{"compound": "Hf2Ru5ZnB2", "space_group": "P4/mbm", "system": "99Ru Mössbauer spectrum", "method": "r2SCAN meta-GGA", "mean isomer shift against Ru metal [mm/s]": -0.23}
{"compound": "V3WRu2", "space_group": "Cmmm", "system": "99Ru Mössbauer spectrum", "method": "r2SCAN meta-GGA", "mean isomer shift against Ru metal [mm/s]": 0.08}
{"compound": "rhombohedral Mn₆Ru₆Ga₃Ge", "space_group": "R-3m, No. 166", "system": "Mössbauer signal from 99Ru nuclei", "method": "r2SCAN meta-GGA", "mean isomer shift against Ru metal [mm/s]": -0.42}